Computed values

Crystal & Space group & Theory & Result \\
\hline
19H-SiC & P3m1 & MACE-MPA-0 (machine-learned potential) & cell volume (Z = 19) 401.8 Å³; volume per atom 10.57 Å³ \\
tetragonal KLiTe & P4/nmm & DFT-r2SCAN & conventional cell volume (6 atoms) 180.6 Å³ \\
Ga4TeSe2S & P3m1 & SevenNet-l3i5+D3(BJ) (machine-learned potential) & cell volume 203.5 Å³; number of formula units Z 1 \\
Sc2NbGaC & P4/mmm & DFT-r2SCAN & volume of the conventional unit cell 84.15 Å³; number of formula units Z 1 \\
hcp Cd & P63/mmc & PBE+D3 & conventional cell volume 43.49 Å³; number of atoms in the cell 2; volume per atom 21.75 Å³ \\
rhombohedral FePd₃GaAl₃ & R3m & DFT-r2SCAN & unit-cell volume (hexagonal axes) 332.4 Å³; number of atoms in the cell 24 \\
triclinic C₄H₁₀Br₂CuN₁₀ & P1̄ & r2SCAN+rVV10 & unit cell volume (27 atoms) 283.9 Å³ \\
bcc wolfram & - & DFT-PBE & volume of the conventional unit cell (2 atoms) 32.09 Å³; volume per atom 16.05 Å³ \\
orthorhombic V₄C₃ & Cmmm & DFT-r2SCAN & cell volume V (14 atoms) 138.1 Å³ \\
monoclinic Tl₂PbBr₂I₂ & C2/m & r2SCANh & volume of the conventional unit cell 550.9 Å³; number of atoms in the cell 14 \\
GaAlP2 & Pmc21 & DFT-PBEsol & unit cell volume 162.3 Å³; number of formula units Z 2; volume per atom 20.29 Å³ \\
cubic Mn₄Ru₄Rh₄Si₃Ge & P4̄3m & DFT-PBEsol & unit-cell volume 205.2 Å³; number of formula units Z 1 \\
monoclinic lanthanum ammonium sulfate (NH₄La(SO₄)₂) & P2₁/m & DFT-r2SCAN & volume of the unit cell 355.8 Å³; number of atoms in the cell 32 \\
tetragonal LaScSb & I4/mmm & DFT-r2SCAN & unit cell volume (12 atoms) 348.1 Å³; volume per atom 29.01 Å³ \\
orthorhombic K₂AgAs & Cmcm & PET-OMAD-S+D3(BJ) (machine-learned potential) & cell volume V 426.1 Å³; number of formula units Z 4 \\
trigonal Sc₂InGaSe₆ & P3̄m1 & optB88-vdW & unit cell volume (10 atoms) 267.2 Å³ \\
monoclinic Y₂RuGe₂ & C2/m & DFT-r2SCAN & unit cell volume (20 atoms) 412.8 Å³ \\
tetragonal TiNb₃CN₃ & P4/mmm & DFT-r2SCAN & conventional cell volume 84.76 Å³; number of atoms in the cell 8 \\
tetragonal Ti₅ZnSb₂ & I4/mcm & r2SCAN+rVV10 & volume of the unit cell (Z = 4) 557.1 Å³ \\
orthorhombic CdHg₃SSeTe₂ & Amm2 & PET-OMAD-S (machine-learned potential) & unit cell volume 489.2 Å³; number of formula units Z 2; volume per atom 30.58 Å³ \\
HfAu & P4/nmm & DFT-HSE06 & unit cell volume (Z = 2) 77.56 Å³ \\
CaCdZnTe2Se & C2 & DFT-r2SCAN & unit cell volume (Z = 4) 794.3 Å³ \\
BaCaHf2O6 & P4/mmm & DFT-r2SCAN & volume of the conventional unit cell (10 atoms) 140.8 Å³ \\
Sm2Au9Al3 & C2/c & DFT-r2SCAN & unit-cell volume (Z = 4) 1058 Å³; volume per atom 18.89 Å³ \\